Calculated properties

At the DFT-PBE level, RaRh2Si2 in I4/mmm shows a unit cell volume (Z = 2) of 217.8 Å³ and a volume per atom of 21.78 Å³.
At the DFT-PBEsol level, MnSnF6 in P-1 shows a unit cell volume of 123.5 Å³ and a number of atoms in the cell of 8.
According to DFT-PBEsol, Sc3HfSn2C2 in P3m1 has a unit cell volume of 140.2 Å³ and a number of atoms in the cell of 8.
At the DFT-HSE06 level, SrThAs2 in R-3m shows a unit cell volume (hexagonal axes, Z = 3) of 353.4 Å³ and a volume per atom of 29.45 Å³.
At the DFT-r2SCAN level, TiSnO4 in I4_1md shows a unit cell volume of 270.5 Å³ and a number of formula units Z of 4.
According to PET-OMat-S+D3(BJ) (machine-learned potential), rutile MgF2 has a unit cell volume of 66.66 Å³, a number of atoms in the cell of 6 and a volume per atom of 11.11 Å³.
According to DFT-r2SCAN, Y3AlSb4 in R3m has a unit cell volume (hexagonal axes, 24 atoms) of 923.4 Å³ and a volume per atom of 38.47 Å³.
According to DFT-PBEsol, BaLi2HfSe4 in I-42m has a unit cell volume of 418.6 Å³, a number of atoms in the cell of 16 and a volume per atom of 26.16 Å³.
At the DFT-HSE06 level, LaPdZnGe2 in I-4m2 shows a unit cell volume of 193.3 Å³ and a number of formula units Z of 2.
At the DFT-r2SCAN level, MgZn2Sn2Se5 in R3m shows a unit cell volume (hexagonal axes, Z = 3) of 672.7 Å³ and a volume per atom of 22.42 Å³.
At the AM05 level, SnSi3 in Cmcm shows a unit cell volume of 371.1 Å³, a number of atoms in the cell of 16 and a volume per atom of 23.19 Å³.
At the PET-OMat-S (machine-learned potential) level, Ta4VMn5 in P4/mmm shows a unit cell volume (Z = 1) of 139.0 Å³ and a volume per atom of 13.90 Å³.
According to r2SCAN+rVV10, Rb2CdSiSe4 in I-42m has a unit cell volume of 457.8 Å³ and a number of formula units Z of 2.
At the DFT-r2SCAN level, YMn2AlC in Cmcm shows a unit cell volume of 306.6 Å³, a number of atoms in the cell of 20 and a volume per atom of 15.33 Å³.
According to DFT-r2SCAN, beta-Cu2HgI4 in I-42m has a unit cell volume (Z = 2) of 467.9 Å³.
According to DFT-r2SCAN, Pt2Au in P6_3/mmc has a unit cell volume of 95.94 Å³, a number of formula units Z of 2 and a volume per atom of 15.99 Å³.